Calculated properties

We ran r2SCAN on Sc4Al3Si (Pmm2) and found that its interband imaginary permittivity ε″ at 3 eV is 9.1 and its interband imaginary permittivity ε″ at 5 eV is 10.

When Li7NbO6 (P1) is calculated with DD-r2SCANH with spin-orbit coupling, the computed electronic band gap is 6.91 eV.

We ran r2SCAN+rVV10 and r2SCAN on In4Bi2S9 (P21/m, no. 11) and found that its vibrational frequency with the highest IR intensity is 117 cm⁻¹, its intensity of the strongest IR band is 1732 km/mol, its sum of infrared (IR) band intensities is 7904 km/mol and its maximum polar-mode LO frequency ωLO is 365 cm⁻¹.

When the (110) SnRh4Sc5 surface (P4/mmm, no. 123) (4.4 Å thick film) is calculated with PBEsol, the work function φ is 3.68 eV.